DFT results

DFT (r2SCAN) gives Si0.21Sb0.17Te0.62 glass (remark: a learned potential made the glass) a static dielectric constant ε0 of 17.576.
DFT (r2SCAN) predicts that a neutral missing Ba atom (VBa) in Pt7ScBa2As3 (I-4m2) (Ba-rich conditions) has an E_f of 3.77 eV.
r²SCAN+rVV10 with HSE06 band edges gives the 2D heterostructure HfSeS/W0.75Mo0.25Te2 (remark: unreliable, as it has next to no gap; this method failed a lab check: barrier for holes) a valence band discontinuity ΔEv (positive if higher in W0.75Mo0.25Te2) of 1.229 eV.
DFT (r2SCAN) gives ordered Zr3In0.5Ga0.5 (Pm-3) an average atomic basin volume of zirconium from Bader analysis of 19.8 Å³, an average atomic basin volume of indium from Bader analysis of 28.4 Å³ and an average atomic basin volume of gallium from Bader analysis of 26.1 Å³.
DFT (r2SCAN) gives Cu and Sb on each other's sites in Cu3SbSe4 (I-42m) (charge: 0) a site-exchange energy for two neighboring atoms of 1.40 eV.
DFT (r2SCAN) predicts that GdScO3 (R-3) has a formation energy per atom of -3.73 eV atom⁻¹.
PBEsol+DMFT at 600 K with a fixed double counting, paramagnetic gives Au4V (I4/m) (double counting: fixed, bands: pbesol, kelvin: 600) an Eg (DMFT, paramagnetic) of 0.0 eV, a largest long-lived local moment along one axis in paramagnetic DMFT of 2.76 Bohr magnetons and a largest single-axis instantaneous local moment from dynamical mean-field theory of 3.09 Bohr magnetons.
DFT (r2SCAN) predicts that Al2CaSiN4 (Pmn21) has a shear modulus of 94.3 GPa, an elastic modulus of 241 GPa, a negative ratio of transverse to axial strain of 0.28, a crystal density of 3.23 g/cm3, a K of 178 GPa and a universal anisotropic index of 0.48.
r²SCAN + SOC predicts that CuBSeS (I212121) has an intrinsic Seebeck coefficient at 900 K with DOS scattering of -909 μV K⁻¹.
r²SCAN+rVV10 shifted to the HSE06 gap gives C16H8F4I2N2O2 (P-1) a theoretical absorption onset energy minus bandgap of 0.00 eV, a photon energy hν at the 10 per micron onset of direct absorption of 2.57 eV, a direct contribution to the absorption coefficient at 589 nm of 0.00 per μm and an ideal PCE at 0.5 μm absorber thickness (direct transitions only) of 11.9 %.
DFT (r2SCAN) gives V2PaInO8 (I-4) an average atomic basin volume of indium from Bader analysis of 11.2 Å³, an average atomic basin volume of protactinium from Bader analysis of 14.6 Å³, an average atomic basin volume of vanadium from Bader analysis of 7.7 Å³ and an average atomic basin volume of oxygen from Bader analysis of 12.1 Å³.
r²SCAN+rVV10 gives orthorhombic Ag3Sn(100)/rhombohedral Sr3P2O8(0001) a minimum distance across the interface d_min of 2.32 angstrom and a potential step due to the interface dipole of 1.64 eV.
DFT (r2SCAN) predicts that Ga2NbMg (P4/mmm) (same cell size and shape as MgZrGa2) has a lowest zone-centre optic mode frequency (negative when imaginary) of 126.6 cm-1.
DFT (PBEsol) gives PtSrH4 (Immm) an electron effective mass of 0.26 m_0.
DFT (r2SCAN) predicts that ordered Mn2Ga0.5Al0.5 (P-1) has an average on-site force constant of Mn of 105 N/m, an average on-site force constant of Ga of 108 N/m and an average on-site force constant of Al of 118 N/m.
r²SCAN+rVV10 gives GeSbTe3 (R-3) a ratio of bulk to shear moduli (K/G) of 1.74, a longitudinal wave velocity of 2.76 km/s, a transverse sound velocity of 1.58 km/s, a Debye velocity of 1.75 km/s, a T_Debye of 163 K and a minimum lattice thermal conductivity κ_min of 0.32 W/(m K).
DFT (r2SCAN) gives Sr2AgB2O6 (C2/m) (remark: may be too low, without LO-TO splitting) a phonon cut-off frequency ν_max of 1386 cm-1.
DFT (r2SCAN) gives Li2TaO3 (C2/m) an effective LO phonon energy ħω_LO of 66 meV.
DFT (r2SCAN) predicts that NiZr6Sb2 (P-62m) has a crystal density of 7.34 g/cm3, an energy relative to competing phases of -46 meV atom⁻¹, an E_coh of 5.53 eV atom⁻¹ and a density of states at the Fermi level of 0.73 per eV per atom.
DFT (r2SCAN) gives IrRh14Mg (P4/mmm) a N(EF) of 1.06 per eV per atom.
r²SCAN shifted to the HSE06 gap gives indium beta-alumina (Al11InO17) a refractive index n (λ → ∞) of 1.74, an ε_inf of 3.01, a real part of the complex refractive index at 589 nm of 1.76, a Δn (long-wavelength limit) of 0.001, a double refraction for 589 nm light of 0.006 and an Abbe coefficient of 37.
HSE06 + SOC predicts that electrons in the conduction band of YBiP2O8 (I-4m2) has a thermoelectric power at 900 K and a carrier density of 1e+18 cm⁻³ of -769 μV K⁻¹, a thermoelectric power at 900 K and a carrier density of 1e+19 cm⁻³ of -571 μV K⁻¹, a thermoelectric power at 900 K and a carrier density of 1e+20 cm⁻³ of -373 μV K⁻¹ and a thermoelectric power at 900 K and a carrier density of 1e+21 cm⁻³ of -183 μV K⁻¹.
PET-OMat-S (machine-learned potential) gives Co3YB2 (P6/mmm) (under an applied pressure of 5 GPa) a lowest zone-centre optic mode frequency (negative when imaginary) of 166.0 cm-1.
r²SCAN+rVV10 gives Nb3FeTe6 (P6322) a Fe-projected spin moment magnitude from a calculation with spin-orbit coupling of 3.12 Bohr magnetons.
DFT (r2SCAN) gives ZnIr5Mg2B2 (P4/mbm) an absorptive part of the interband relative permittivity at 0.5 eV of 37, an absorptive part of the interband relative permittivity at 0.75 eV of 30, an absorptive part of the interband relative permittivity at 1 eV of 21, an absorptive part of the interband relative permittivity at 1.25 eV of 17, an absorptive part of the interband relative permittivity at 1.5 eV of 16 and an absorptive part of the interband relative permittivity at 2 eV of 11.
r²SCAN shifted to the HSE06 gap + SOC predicts that PbMg(SO4)2 (C2/m) has a n (λ = 589 nm, E at 3° to a) of 1.73, a real part of the refractive index for E ∥ b at 589 nm of 1.73 and an index of refraction at 589 nm almost perpendicular to the ab-plane of 1.76.
DFT (r2SCAN) gives GaZnPdNi (P4mm) a theoretical bandgap of 0.00 eV.
r²SCAN+rVV10 with HSE06 band edges gives interstitial Te in BaCa5Te6 (C2/m) a ZPL position for electron capture by a center of charge +1 of 2.07 eV, a lattice relaxation energy for electron capture by the +1 charge state of 0.28 eV, an average vibrational quantum for electron capture by a centre of charge +1 of 19 meV, a lower bound on the HR factor for electron capture at charge +1 of 14.5, a classical barrier for nonradiative electron capture in the +1 charge state of 2.85 eV and an emission peak energy for radiative electron capture in charge state +1 of 1.79 eV.
hybrid DFT (HSE06) predicts that a missing Cs atom (VCs) in CsOH (Pnma) (remark: further charges may be stable) has a (0/-1) acceptor level above the valence band of 0.88 eV and a (0/-1) acceptor level below the conduction band of 4.54 eV.
r²SCAN+U gives Mn2K2RbF7 (I4/mmm) a ΔE to next VB (same spin) of 0.00 eV.
r²SCAN+rVV10 with HSE06 band edges predicts that a missing In atom (VIn) in InBiS3 (P21/m) (remark: further charges may be stable) has a (+3/+1) transition level above the valence band of 0.36 eV, a (+3/+1) transition level below the conduction band of 1.61 eV, a (+1/-3) transition level above the valence band of 0.90 eV and a (+1/-3) transition level below the conduction band of 1.06 eV.
DFT (r2SCAN) predicts that CeRb2O3 (C2/m) has a cerium electric field gradient (Vzz) of 8.20 ×10²¹ V/m² and a cerium electric field gradient (EFG) asymmetry parameter of 0.17.